Computed values

Q: What does r2SCAN meta-GGA give for clinosafflorite (CoAs2)?
A: The per-axis rms displacement of Co atoms from equilibrium at 0 K is 0.035 Å and the per-axis rms displacement of As atoms from equilibrium at 0 K is 0.036 Å.

Task: estimate the r2SCAN+U result for BaNiTeO6 in #149.
Answer: per-axis rms displacement of Ba atoms from equilibrium at 0 K 0.038 Å, per-axis rms displacement of Ni atoms from equilibrium at 0 K 0.035 Å, per-axis rms displacement of Te atoms from equilibrium at 0 K 0.030 Å and per-axis rms displacement of O atoms from equilibrium at 0 K 0.056 Å

Q: What does r2SCAN+rVV10 give for Ba2Se3 in C2/m?
A: The per-axis rms displacement of Ba atoms from equilibrium at 0 K is 0.043 Å and the per-axis rms displacement of Se atoms from equilibrium at 0 K is 0.052 Å.

Q: What does r2SCAN meta-GGA give for IrPTe in #198?
A: The per-axis rms displacement of Ir atoms from equilibrium at 0 K is 0.026 Å, the per-axis rms displacement of P atoms from equilibrium at 0 K is 0.041 Å and the per-axis rms displacement of Te atoms from equilibrium at 0 K is 0.029 Å.

Q: What does r2SCAN+rVV10 give for AuSb2Xe2F12 in P-1?
A: The per-axis rms displacement of Au atoms from equilibrium at 0 K is 0.040 Å, the per-axis rms displacement of Sb atoms from equilibrium at 0 K is 0.041 Å, the per-axis rms displacement of Xe atoms from equilibrium at 0 K is 0.049 Å and the per-axis rms displacement of F atoms from equilibrium at 0 K is 0.074 Å.

Task: estimate the r2SCAN meta-GGA result for Pt2Al in #62.
Answer: per-axis rms displacement of Pt atoms from equilibrium at 0 K 0.031 Å and per-axis rms displacement of Al atoms from equilibrium at 0 K 0.050 Å

Task: estimate the r2SCAN meta-GGA result for YCuSe2 in #156.
Answer: per-axis rms displacement of Y atoms from equilibrium at 0 K 0.041 Å, per-axis rms displacement of Cu atoms from equilibrium at 0 K 0.053 Å and per-axis rms displacement of Se atoms from equilibrium at 0 K 0.042 Å

Task: estimate the r2SCAN meta-GGA result for Al2CS in #122.
Answer: per-axis rms displacement of Al atoms from equilibrium at 0 K 0.048 Å, per-axis rms displacement of C atoms from equilibrium at 0 K 0.052 Å and per-axis rms displacement of S atoms from equilibrium at 0 K 0.046 Å

Task: estimate the r2SCAN meta-GGA result for Na4Ga3Ge3O12Br in #218.
Answer: per-axis rms displacement of Na atoms from equilibrium at 0 K 0.068 Å, per-axis rms displacement of Ga atoms from equilibrium at 0 K 0.040 Å, per-axis rms displacement of Ge atoms from equilibrium at 0 K 0.038 Å, per-axis rms displacement of O atoms from equilibrium at 0 K 0.062 Å and per-axis rms displacement of Br atoms from equilibrium at 0 K 0.057 Å

Task: estimate the r2SCAN meta-GGA result for Ga2(HPO3)3 in P63/m.
Answer: per-axis rms displacement of Ga atoms from equilibrium at 0 K 0.041 Å, per-axis rms displacement of H atoms from equilibrium at 0 K 0.129 Å, per-axis rms displacement of P atoms from equilibrium at 0 K 0.043 Å and per-axis rms displacement of O atoms from equilibrium at 0 K 0.061 Å

Task: estimate the r2SCAN meta-GGA result for Mg2CoCr3S8 in #166.
Answer: per-axis rms displacement of Mg atoms from equilibrium at 0 K 0.056 Å, per-axis rms displacement of Co atoms from equilibrium at 0 K 0.039 Å, per-axis rms displacement of Cr atoms from equilibrium at 0 K 0.041 Å and per-axis rms displacement of S atoms from equilibrium at 0 K 0.048 Å

Q: What does r2SCAN+U give for Cs2KCoF6 in #71?
A: The per-axis rms displacement of Cs atoms from equilibrium at 0 K is 0.047 Å, the per-axis rms displacement of K atoms from equilibrium at 0 K is 0.055 Å, the per-axis rms displacement of Co atoms from equilibrium at 0 K is 0.042 Å and the per-axis rms displacement of F atoms from equilibrium at 0 K is 0.074 Å.

Task: estimate the r2SCAN meta-GGA result for SrSeO4 in Cmcm.
Answer: per-axis rms displacement of Sr atoms from equilibrium at 0 K 0.042 Å, per-axis rms displacement of Se atoms from equilibrium at 0 K 0.038 Å and per-axis rms displacement of O atoms from equilibrium at 0 K 0.067 Å

Task: estimate the r2SCAN+rVV10 result for full-Heusler Sr2AuBi.
Answer: per-axis rms displacement of Sr atoms from equilibrium at 0 K 0.047 Å, per-axis rms displacement of Au atoms from equilibrium at 0 K 0.051 Å and per-axis rms displacement of Bi atoms from equilibrium at 0 K 0.037 Å

Q: What does r2SCAN meta-GGA give for Mg3Si9B36C in #160?
A: The per-axis rms displacement of Mg atoms from equilibrium at 0 K is 0.079 Å, the per-axis rms displacement of Si atoms from equilibrium at 0 K is 0.043 Å, the per-axis rms displacement of B atoms from equilibrium at 0 K is 0.051 Å and the per-axis rms displacement of C atoms from equilibrium at 0 K is 0.046 Å.

Q: What does r2SCAN+rVV10 give for Mg3Si2O5(OH)4 in P63cm?
A: The per-axis rms displacement of Mg atoms from equilibrium at 0 K is 0.050 Å, the per-axis rms displacement of H atoms from equilibrium at 0 K is 0.144 Å, the per-axis rms displacement of Si atoms from equilibrium at 0 K is 0.041 Å and the per-axis rms displacement of O atoms from equilibrium at 0 K is 0.056 Å.

Task: estimate the r2SCAN+rVV10 result for Cu2MnAlTe4 in I-42m.
Answer: per-axis rms displacement of Cu atoms from equilibrium at 0 K 0.052 Å, per-axis rms displacement of Mn atoms from equilibrium at 0 K 0.051 Å, per-axis rms displacement of Al atoms from equilibrium at 0 K 0.056 Å and per-axis rms displacement of Te atoms from equilibrium at 0 K 0.041 Å